{"formula": "CoSb3 skutterudite", "xc": "DFT (LDA)", "unit cell volume (32 atoms) [Å³]": 718.8}
{"formula": "Fr2LiYbBr6", "sg": "Fm-3m", "xc": "r²SCAN+rVV10", "unit cell volume (40 atoms) [Å³]": 1319}
{"formula": "MnS", "sg": "P63/mmc", "xc": "DFT (LDA)", "remark": "not the ground state", "unit cell volume [Å³]": 47.89, "number of atoms in the cell": 4, "volume per atom [Å³]": 11.97}
{"formula": "In4N3P", "sg": "P3m1", "xc": "GFN1-xTB (tight binding)", "unit cell volume (8 atoms) [Å³]": 156.8}
{"formula": "ordered KCl0.5Br0.5", "sg": "R-3m", "xc": "DFT-PBE", "unit cell volume (hexagonal axes, 12 atoms) [Å³]": 419.2}
{"formula": "LiSrB2", "sg": "P4/mmm", "xc": "r²SCAN+rVV10", "unit cell volume (24 atoms) [Å³]": 498.5}
{"formula": "K2AuCoO4", "sg": "Amm2", "xc": "SevenNet-0+D3(BJ) (machine-learned potential)", "unit cell volume [Å³]": 300.2, "number of formula units Z": 2}
{"formula": "Hf3Zn2Al4", "sg": "C2/m", "xc": "DFT-r2SCAN", "unit cell volume (Z = 2) [Å³]": 306.9}
{"formula": "1T-ZrTe2", "sg": "P-3m1", "xc": "DFT-r2SCAN", "unit cell volume (3 atoms) [Å³]": 97.65}
{"formula": "ZrSb2", "sg": "I4/mcm", "xc": "vdW-DF-C09", "unit cell volume [Å³]": 290.1, "number of atoms in the cell": 12, "volume per atom [Å³]": 24.18}
{"formula": "Zn6P3I2Br", "sg": "P31m", "xc": "DFT-PBEsol", "unit cell volume [Å³]": 295.5, "number of atoms in the cell": 12, "volume per atom [Å³]": 24.63}
{"formula": "ZrTiN2", "sg": "P4/mmm", "xc": "PET-OMat-S (machine-learned potential)", "unit cell volume [Å³]": 44.09, "number of formula units Z": 1}